Computed values

formula & space group & functional & linear dichroism at the C 1s absorption edge [Mb] & energy of the first C K-edge peak below the conduction band minimum (BSE) [eV] \\
\hline
smithsonite (ZnCO3) & R-3c & BSE on r2SCAN & 26.20 & 4.6 \\